First-principles data

According to r²SCAN+rVV10, a bcc Na(110)/cubic ScPtSb(110) junction has a shortest distance across of 2.86 Å and an interface dipole of -1.23 eV.
At the r²SCAN+rVV10 level, a cubic SiC₂N₄(111)/hexagonal MoTe₂(0001) junction shows a shortest distance across of 2.67 Å.
According to r²SCAN+rVV10, a tetragonal YSi₂(103)/fergusonite GdNbO₄(010) junction has a shortest distance across of 1.76 Å and an interface dipole of 0.42 eV.
At the r²SCAN+rVV10 level, a hexagonal Mo₂GaC(0001)/orthorhombic K₂PtS₂(011) junction shows a shortest distance across of 2.43 Å and an interface dipole of 3.21 eV.